bixbyite In2O3 (space group Ia-3, no. 206), V_In–Zn_In pair | r2SCAN (remark: Zn_In–v_In(-4) may not be converged) | (-1/-4) level relative to the valence band maximum 1.78 eV
fct FePt, +1% uniaxial strain along [100] | HSE06 | frequency of the lowest Γ-point optical mode (negative values denote imaginary frequencies) 163.4 cm-1
Cr1 Hf1 Mo1 (space group Imma, no. 74) | r2SCAN | mean Hf Bader volume 15.0 Å3 | mean Mo Bader volume 20.3 Å3 | mean Cr Bader volume 14.7 Å3
Ag1 Au2 Co1 In2 (space group P-4m2, no. 115) | HSE06 (remark: not the ground state) | frequency of the lowest Γ-point optical mode (negative values denote imaginary frequencies) 60.48 cm-1
zinc-blende BeSe (space group F-43m), (110) surface, ending in BeSe over BeSe | r2SCAN | outward relaxation of surface Be atoms relative to the slab center -0.42 Å | outward relaxation of surface Se atoms relative to the slab center 0.11 Å
K1 Mg2 Rb3 Sn2 (space group Pm, no. 6) | r2SCAN | volume 42 Å³ per atom
As2 Ni2 Sr1 Zr1 (space group P6_3/mmc, no. 194) | r2SCAN | imaginary part of the interband dielectric function at 0.5 eV 15 | imaginary part of the interband dielectric function at 0.75 eV 20 | imaginary part of the interband dielectric function at 1 eV 19 | imaginary part of the interband dielectric function at 1.25 eV 18 | imaginary part of the interband dielectric function at 1.5 eV 13 | imaginary part of the interband dielectric function at 2 eV 12
ordered In0.125Ga0.875 (space group I4/mmm, no. 139) | HISS (remark: doubtful: it includes the strain energy of another functional's geometry) | mixing enthalpy (reference states: In and Ga, both in space group I4/mmm) 26.87 meV atom⁻¹
Ca2 Cl6 V1 (space group C2/m, no. 12) | r2SCAN+U+rVV10 | mass per unit volume 2.49 g/cc | decomposition energy (negative if stable) 41 meV atom⁻¹
ScZn11Si (space group C2/m) | r2SCAN | mean Sc Bader volume 12.8 Å3 | mean Zn Bader volume 14.7 Å3 | mean Si Bader volume 17.5 Å3
In1 Sn1 Y1 (space group P3m1, no. 156) | r2SCAN | 4d-projected electron count per Y site in the occupied bands 2.1 | occupied Y 4d band center relative to the Fermi level -2.59 eV | 5s-projected electron count per In site in the occupied bands 1.2 | occupied In 5s band center relative to the Fermi level -6.51 eV | 5p-projected electron count per In site in the occupied bands 2.1 | occupied In 5p band center relative to the Fermi level -3.60 eV
Ba2 S1 Se3 Si1 (space group P2_1/m, no. 11), mobile electrons | r2SCAN + SOC | thermoelectric power (TEP) at 300 K with doping of 1e+18 per cubic centimetre -538 μV/K | thermoelectric power (TEP) at 300 K with doping of 1e+19 per cubic centimetre -342 μV/K | thermoelectric power (TEP) at 300 K with doping of 1e+20 per cubic centimetre -159 μV/K | thermoelectric power (TEP) at 300 K with doping of 1e+21 per cubic centimetre -52 μV/K
Ga1 N1, Ca_Ga–Ca_Ga pair | r2SCAN | (-1/-2) level relative to the valence band maximum 0.77 eV
As2 Be2 Ca1 (space group P-3m1, no. 164) | HSE06 + SOC | Seebeck coefficient α at 900 K without doping -35 μV/K
Sr5ZnGa6S15 (space group Ama2) | r2SCAN | mean Sr Bader volume 19.5 Å3 | mean Zn Bader volume 13.2 Å3 | mean Ga Bader volume 12.2 Å3 | mean S Bader volume 30.3 Å3
Cu5 Pd6 Ti1 (space group Cmmm, no. 65) | r2SCAN | heat of formation -0.3 eV per atom
Li2 Mn1 N2 (space group Ibam, no. 72) | r2SCANh | heat of formation -0.5 eV per atom
CaSn2Se3 (space group Immm) | r2SCAN+rVV10 (remark: without LO-TO splitting) | highest optical phonon frequency at Γ 192 cm-1
Ba1 F7 Ga1 Mn1 (space group C2/c, no. 15) | r2SCAN+U | Ga–F nearest-neighbor distance 1.87 Å | Mn–F nearest-neighbor distance 2.08 Å | Ba–F nearest-neighbor distance 2.69 Å
TaAg (space group P4/mmm) | HLE17 | near-Fermi-level density of states (DOS, window half-width ≈ 0.2 eV) 1.013 states/eV per atom | Fermi-surface average of vF 4.903 10⁵ m/s
Au2 Ta1 (space group Immm, no. 71) | HSE06 | near-Fermi-level density of states (DOS, window half-width ≈ 0.2 eV) 0.239 states/eV per atom | Fermi-surface average of vF 6.691 10⁵ m/s | GH 74.95 GPa | Hill Young's modulus EH 200.7 GPa | polycrystalline Poisson's ratio ν (Hill average) 0.339 | longitudinal wave velocity of the polycrystalline aggregate 4.061 km/s
Mg4Pd7Si6 (space group Im-3m) | r2SCAN | bulk modulus B 127 GPa
As4 Si1 Sn1 Zn2 (space group I-4, no. 82), (110) surface, outermost layer As, subsurface ZnSi, from the bulk band edges | HSE06 | surface electron affinity χ 4.1 eV
Nb6WZn (space group I4/mmm) | PBEsol | frequency of the lowest Γ-point optical mode (negative values denote imaginary frequencies) 90.29 cm-1 | ρph(300 K) in the ab plane 39.93 micro-ohm cm | phonon-limited resistivity along the c axis at 300 K 58.11 micro-ohm cm | EPC constant λ 1.103 | 300 K electron mean free path 2.124 nm
Be1 Cl5 Rb1 Sn1 (space group C2/c, no. 15) | HSE06 | calculated bandgap energy 3.6 eV
ZnMn2SnO6 (space group R3), at 600 K | r2SCAN+U | lattice thermal conductivity along the a axis 3.1 W/m·K | κL along b 3.1 W/m·K | phonon thermal conductivity parallel to c 2.3 W/m·K
Cs1 Ho1 K2 O8 P2 (space group P-3m1, no. 164) | r2SCAN | bulk modulus B 62 GPa
NiRu2Ir6 (space group C2/m) | r2SCAN | imaginary part of the interband dielectric function at 3 eV 21 | imaginary part of the interband dielectric function at 5 eV 6.2
Hg3 S2 Se2 Te2 Zn3 (space group Cm, no. 8) | vdW-DF-C09 (remark: doubtful: it includes the strain energy of another functional's geometry) | Hg3Zn3Se4Te2–Hg3Zn3S4Te2 mixing energy (Cm endmembers as reference) -7.403 meV atom⁻¹
B1 Ni2 Rh4 Sn2 (space group I4/mmm, no. 139), V_Ni^0, Ni-rich | r2SCAN | ΔEf 0.9 eV
NiZnSn (space group P4/nmm) | HSE06 | calculated bandgap energy 0.0 eV
amorphous CH (atomic ratio C:H = 84:16, density 2.665 g/cm³) | r2SCAN+rVV10 (remark: a learned potential made the glass; the glass is under strong stress) | pressure 15.1 GPa